Computed values

amorphous Ge$_{39}$Te$_{39}$Se$_{22}$ (at.%) by r²SCAN with HSE06's shift (remark: a learned potential made the glass) → refractive index at 1550 nm 3.874
amorphous Ga$_{28}$In$_5$As$_{22}$Se$_{45}$ (at.%) by r²SCAN with HSE06's shift (remark: a learned potential made the glass) → refractive index at 1550 nm 2.888
amorphous As$_{45}$Te$_{17}$Se$_{33}$S$_5$ (at.%) by r²SCAN with HSE06's shift (remark: a learned potential made the glass) → refractive index at 1550 nm 3.185
amorphous Ge$_7$Te$_{55}$Se$_{38}$ (at.%) by r²SCAN with HSE06's shift (remark: a learned potential made the glass) → refractive index at 1550 nm 4.293
amorphous Sb22Ge20Se31Te27 by r²SCAN with HSE06's shift (remark: a learned potential made the glass) → refractive index at 1550 nm 4.009
amorphous As31Ge10Se59 by r²SCAN with HSE06's shift (remark: a learned potential made the glass) → refractive index at 1550 nm 2.783
amorphous Ge$_{18}$Se$_{82}$ (at.%) by r²SCAN with HSE06's shift (remark: a learned potential made the glass) → refractive index at 1550 nm 2.509
amorphous Ge$_{13}$Sb$_{39}$Se$_{48}$ (at.%) by r²SCAN with HSE06's shift (remark: a learned potential made the glass) → refractive index at 1550 nm 3.817
amorphous Ge24Te48S28 by r²SCAN with HSE06's shift (remark: a learned potential made the glass) → refractive index at 1550 nm 3.156
amorphous Ge$_{15}$Te$_{17}$Se$_{68}$ (at.%) by r²SCAN with HSE06's shift (remark: a learned potential made the glass) → refractive index at 1550 nm 2.841
amorphous Ga$_7$Ge$_{13}$Te$_{80}$ (at.%) by r²SCAN with HSE06's shift (remark: a learned potential made the glass) → refractive index at 1550 nm 4.370
amorphous Sb35Te37Se28 by r²SCAN with HSE06's shift (remark: a learned potential made the glass) → refractive index at 1550 nm 4.475
amorphous Ge$_{24}$Sb$_{15}$Te$_{19}$Se$_{42}$ (at.%) by r²SCAN with HSE06's shift (remark: a learned potential made the glass) → refractive index at 1550 nm 3.327
amorphous Ge30Si23Sb9S38 by r²SCAN with HSE06's shift (remark: a learned potential made the glass) → refractive index at 1550 nm 3.296
amorphous Ge$_{48}$Te$_{21}$Se$_{23}$S$_8$ (at.%) by r²SCAN with HSE06's shift (remark: a learned potential made the glass) → refractive index at 1550 nm 3.855
amorphous Si$_{25}$Sb$_7$Te$_{68}$ (at.%) by r²SCAN with HSE06's shift (remark: a learned potential made the glass) → refractive index at 1550 nm 3.341